DFT results

monoclinic Ca<sub>2</sub>InTaO<sub>6</sub> in P2<sub>1</sub>/c, monoclinic was studied in r2SCAN, where its √⟨u_a²⟩ of Ta at 298 K equals 0.056 Å, its r.m.s. amplitude of vibration of tantalum parallel to the b axis at 298 K equals 0.055 Å, its 298 K rms displacement ⟨u_c²⟩^(1/2) of tantalum atoms equals 0.056 Å, its √⟨u_a²⟩ of O at 298 K equals 0.082 Å, its r.m.s. amplitude of vibration of oxygen parallel to the b axis at 298 K equals 0.082 Å and its 298 K rms displacement ⟨u_c²⟩^(1/2) of oxygen atoms equals 0.085 Å.

Within r2SCAN, monoclinic IrSiSe in P2<sub>1</sub>/c, monoclinic is found to have a √⟨u_a²⟩ of Se at 298 K of 0.061 Å, a r.m.s. amplitude of vibration of selenium parallel to the b axis at 298 K of 0.058 Å and a 298 K rms displacement ⟨u_c²⟩^(1/2) of selenium atoms of 0.061 Å.

Within r2SCAN, orthorhombic PrZr<sub>2</sub>F<sub>11</sub> in Ibam, orthorhombic is found to have a √⟨u_a²⟩ of F at 298 K of 0.118 Å, a r.m.s. amplitude of vibration of fluorine parallel to the b axis at 298 K of 0.131 Å and a 298 K rms displacement ⟨u_c²⟩^(1/2) of fluorine atoms of 0.157 Å.

Within r2SCAN, orthorhombic Cu<sub>2</sub>GeSeS<sub>2</sub> in Imm2, orthorhombic is found to have a √⟨u_a²⟩ of Se at 298 K of 0.089 Å, a r.m.s. amplitude of vibration of selenium parallel to the b axis at 298 K of 0.098 Å, a 298 K rms displacement ⟨u_c²⟩^(1/2) of selenium atoms of 0.086 Å, a √⟨u_a²⟩ of S at 298 K of 0.098 Å, a r.m.s. amplitude of vibration of sulfur parallel to the b axis at 298 K of 0.091 Å and a 298 K rms displacement ⟨u_c²⟩^(1/2) of sulfur atoms of 0.094 Å.

Within r2SCAN, triclinic Ca<sub>2</sub>ZrTiSi<sub>2</sub>O<sub>10</sub> in P-1, triclinic is found to have a √⟨u_a²⟩ of Ca at 298 K of 0.088 Å, a r.m.s. amplitude of vibration of calcium parallel to the b axis at 298 K of 0.077 Å, a 298 K rms displacement ⟨u_c²⟩^(1/2) of calcium atoms of 0.145 Å, a √⟨u_a²⟩ of Zr at 298 K of 0.072 Å, a r.m.s. amplitude of vibration of zirconium parallel to the b axis at 298 K of 0.063 Å and a 298 K rms displacement ⟨u_c²⟩^(1/2) of zirconium atoms of 0.063 Å.

Within r²SCAN+U, Ca2Ni3O8 in C2/m is found to have a √⟨u_a²⟩ of Ca at 298 K of 0.072 Å, a r.m.s. amplitude of vibration of calcium parallel to the b axis at 298 K of 0.075 Å, a 298 K rms displacement ⟨u_c²⟩^(1/2) of calcium atoms of 0.076 Å, a √⟨u_a²⟩ of Ni at 298 K of 0.062 Å, a r.m.s. amplitude of vibration of nickel parallel to the b axis at 298 K of 0.057 Å and a 298 K rms displacement ⟨u_c²⟩^(1/2) of nickel atoms of 0.055 Å.

monoclinic Ca<sub>6</sub>SeS<sub>5</sub> in C2/m, monoclinic was studied in r2SCAN, where its √⟨u_a²⟩ of S at 298 K equals 0.087 Å, its r.m.s. amplitude of vibration of sulfur parallel to the b axis at 298 K equals 0.087 Å and its 298 K rms displacement ⟨u_c²⟩^(1/2) of sulfur atoms equals 0.088 Å.

Within r2SCAN, orthorhombic CaZr<sub>2</sub>TeO<sub>8</sub> in Cmmm, orthorhombic is found to have a √⟨u_a²⟩ of Ca at 298 K of 0.103 Å, a r.m.s. amplitude of vibration of calcium parallel to the b axis at 298 K of 0.069 Å, a 298 K rms displacement ⟨u_c²⟩^(1/2) of calcium atoms of 0.062 Å, a √⟨u_a²⟩ of Zr at 298 K of 0.057 Å, a r.m.s. amplitude of vibration of zirconium parallel to the b axis at 298 K of 0.078 Å and a 298 K rms displacement ⟨u_c²⟩^(1/2) of zirconium atoms of 0.055 Å.